Simulation summary

tetragonal calcium copper zinc silicide (Ca2Cu4ZnSi3) [P-4m2, #115] by r²SCAN => elastic constant C11 175 GPa, elastic constant C12 25.1 GPa, elastic constant C13 78.4 GPa, elastic constant C33 143 GPa, elastic constant C44 50.7 GPa, elastic constant C66 35.6 GPa
full-Heusler Fe2TiGe by r²SCAN => rigidity modulus 149 GPa, Young's modulus E 369 GPa
tetragonal platinum tin germanide (Pt5SnGe) [P4/mmm, #123] by r²SCAN => volume 16.4 Å³ per atom
tetragonal zinc tin antimonide (ZnSnSb2) [P-4m2, #115] by r2SCAN+rVV10 => elastic constant C11 90.6 GPa, elastic constant C12 22.5 GPa, elastic constant C13 38.7 GPa, elastic constant C33 73.6 GPa, elastic constant C44 35.5 GPa, elastic constant C66 18.9 GPa
orthorhombic gold bismuth antimonide (Au2BiSb) [Pmmn, #59] by HSE06 => calculated electronic band gap E_g with SOC included 0.00 eV
thortveitite-type Y2Si2O7, holes by r2SCAN with spin–orbit coupling => thermopower S with 1e+18 carriers/cm³ at 900 K 844 μV/K, thermopower S with 1e+19 carriers/cm³ at 900 K 646 μV/K, thermopower S with 1e+20 carriers/cm³ at 900 K 448 μV/K, thermopower S with 1e+21 carriers/cm³ at 900 K 253 μV/K
monoclinic Cd5S4Se [Cm, #8] by vdW-DF3-opt2 (remark: doubtful: it includes the strain energy of another functional's geometry) => formation enthalpy -0.67 eV per atom
InCrCl6 [C2], at 300 K by r2SCAN+U+rVV10 => frequency at 50% cumulative lattice thermal conductivity 39 1/cm, frequency at 90% cumulative lattice thermal conductivity 86 1/cm
film of Fm-3m Pt(111) on Fm-3m HfO2(111), lattice match 2 by r2SCAN+rVV10 with HSE06 band edges (remark: this method failed a lab check: a barrier's change between two metals on one substrate) => barrier height Φ_Bn 2.58 eV, barrier height Φ_Bp 2.85 eV; vs experiment: Pt on HfO2: Schottky barrier for electrons 3.3 eV (film, from band gap minus valence band offset, XPS), Schottky barrier for holes 2.8 eV (film, 298 K, insulator valence band top to Pt Fermi level, XPS valence band spectra)
triclinic Rh-Ir-Pt compound Rh2IrPt6 [P-1, #2] by r²SCAN => formation enthalpy 0.01 eV per atom
TlFePuO6 [C2/c] by r2SCAN+U => largest on-site spin moment (sphere-integrated) 3.92 Bohr magnetons
tetragonal potassium lithium iron phosphide (KLiFe2P2) [P4mm, #99] by r²SCAN => N(E_F) 0.097 per eV per atom
BiN2F5 [Immm], +1.2% shear strain between [010] and [100] by rVV10 => frequency of the lowest Γ-point optical mode (negative values denote imaginary frequencies) 39.33 1/cm
monoclinic SnSi4C [Cm, #8] by HSE06 => volume 18.6 Å³ per atom
monoclinic Ag-In-Ga compound AgIn5Ga [C2/c, #15] by r²SCAN => partial DOS of Ag 4d states at E_F per eV and Ag atom 0.053, partial DOS of In 5s states at E_F per eV and In atom 0.12, partial DOS of In 5p states at E_F per eV and In atom 0.34, partial DOS of Ga 4s states at E_F per eV and Ga atom 0.11, partial DOS of Ga 4p states at E_F per eV and Ga atom 0.32
AlTi4N3 [P63/mmc] by MS2 => isotropic shear modulus 164 GPa, E_iso 391 GPa, isotropic Poisson's ratio 0.195, elastic stiffness c11 435 GPa, elastic stiffness c12 109 GPa, elastic stiffness c13 111 GPa; vs experiment: shear modulus 127 GPa (polycrystal, under 1 vol% TiN), Young's modulus 310 GPa, Poisson's ratio 0.22